Compound & Symmetry & System & measured & Theory & Lowest zone-center optical phonon frequency (negative if imaginary) [cm^-1] & Mean phonon thermal conductivity κph at a temperature of 300 K [W/m-K] & Phonon thermal conductivity perpendicular to the c-axis at room temperature [W/m-K] & Lattice thermal conductivity in the c direction at room temperature [W/m-K] & Mean phonon thermal conductivity κph at room temperature, excluding phonon-isotope scattering [W/m-K] \\
\hline
α-quartz SiO2 & P3121 & +1.2% uniaxial strain along [0001] & unstrained SiO2 (quartz, P3121): thermal conductivity 8.8 W/(m K) (283 K, soil constituent), thermal conductivity 6.69 W/(m K) (single crystal, in the basal plane, approximate value), thermal conductivity 0.104 W/(cm K) (single crystal, along c, 300 K, recommended values, high purity) & PBEsol & 116.0 & 4.648 & 3.752 & 6.440 & 4.658 \\